Simulation summary

potassium lithium scandium antimonide (KLi2ScSb2) [C2/m, no. 12]
functional: DFT (PBEsol)
unit cell volume (12 atoms): 301.3 Å³

thallium lutetium cadmium telluride (Tl2Lu2CdTe5) [P3m1, no. 156]
functional: DFT (PBE)
volume of the unit cell: 347.7 Å³
number of formula units Z: 1
volume per atom: 34.77 Å³

Nb4B3C2 [Cmcm]
functional: DFT (r2SCAN)
unit cell volume: 383.0 Å³
number of atoms in the cell: 36
volume per atom: 10.64 Å³

KNa2PS4 [I-42m, no. 121]
functional: r2SCAN+SOC
unit-cell volume: 399.3 Å³
number of atoms in the cell: 16

nickel silicide (Ni3Si) [Pm-3m, no. 221]
functional: DFT (PBEsol)
unit cell volume: 41.42 Å³
number of formula units Z: 1
volume per atom: 10.35 Å³

AlGaN2 [Pmn21]
functional: vdW-DF2
unit cell volume: 94.74 Å³
number of formula units Z: 2

manganese iridium nitride (Mn3IrN) [Pm-3m, no. 221]
functional: DFT (PBE)
remark: doubtful
unit cell volume (Z = 1): 53.15 Å³

Zr-Ru-Li-Zn compound Zr6Ru2Li3Zn [I4mm, no. 107]
functional: DFT (r2SCAN)
unit cell volume: 435.7 Å³
number of atoms in the cell: 24

Hg4CdS4Se [R3m, no. 160]
functional: PBEsol+D3(BJ)
unit cell volume (hexagonal axes): 772.2 Å³
number of atoms in the cell: 30
volume per atom: 25.74 Å³

thorium tantalum oxide (ThTa4O12) [I4/mmm, no. 139]
functional: DFT (r2SCAN)
unit-cell volume: 479.1 Å³
number of atoms in the cell: 34

Ba2SiS8O28 [P2_1/c, no. 14]
functional: DFT (r2SCAN)
volume of the conventional unit cell: 1238 Å³
number of atoms in the cell: 78

Fe-Co-Ni compound FeCoNi5 [R3m, no. 160]
functional: EAM (force field)
unit cell volume (hexagonal axes, Z = 3): 231.5 Å³

CuNiBr3Cl [Pc]
functional: r2SCAN+U+rVV10
unit cell volume: 276.5 Å³
number of formula units Z: 2
volume per atom: 23.04 Å³

Al5PAs4 [R3m, no. 160]
functional: PET-OMAD-S+D3(BJ) (machine-learned potential)
unit cell volume (hexagonal axes): 652.9 Å³
number of formula units Z: 3

BiSnIn5Sb2Te [P1, no. 1]
functional: DFT (PBEsol)
unit-cell volume (10 atoms): 357.7 Å³

Cs2TeO4 [I4/mmm, no. 139]
functional: SCAN+rVV10
unit cell volume: 249.1 Å³
number of formula units Z: 2

Eu-Cu-Sn compound EuCu2Sn2 [C2/m, no. 12]
functional: MACE-MPA-0 (machine-learned potential)
unit-cell volume: 221.4 Å³
number of formula units Z: 2

Te3As4 [C2/m]
functional: rev-vdW-DF2
unit cell volume (Z = 2): 362.8 Å³

orthorhombic CuGeO3
functional: DFT (r2SCAN)
unit cell volume: 121.5 Å³
number of formula units Z: 2

CaFe2O4-type Sc2SrO4
functional: DFT (PBEsol)
unit cell volume (Z = 4): 342.8 Å³
volume per atom: 12.24 Å³

barium gold germanide (Ba8AuGe2) [C2/m, no. 12]
functional: DFT (r2SCAN)
unit cell volume: 937.9 Å³
number of atoms in the cell: 22
volume per atom: 42.63 Å³

Ir8Sr3NaKSi8 [I4mm, no. 107]
functional: r2SCAN+rVV10
conventional cell volume (42 atoms): 782.9 Å³

Mg2SiGeP4 [I-4, no. 82]
functional: SG4
unit cell volume: 337.4 Å³
number of atoms in the cell: 16
volume per atom: 21.09 Å³

Al2Ga6P4Sb3As [Cm, no. 8]
functional: DFT (r2SCAN)
conventional cell volume: 754.1 Å³
number of formula units Z: 2